Simulation summary

With HSE06 hybrid DFT, we obtain for Nb$_2$Si (space group I4/mcm, tetragonal) a unit-cell volume of 193.6 Å³ and a number of formula units Z of 4.